Computed values

triclinic Mg<sub>4</sub>Ga<sub>2</sub>Al in P-1 / r²SCAN / N(E<sub>F</sub>): 0.35 per eV per atom